Calculated properties

MEAM (force field) predicts that Cr6FeCo5 (Immm) has a unit cell volume of 269.9 Å³ and a number of atoms in the cell of 24. r2SCAN+rVV10 predicts that KLiNpTe3 (P21/m, no. 11) has a unit cell volume of 409.4 Å³ and a number of formula units Z of 2.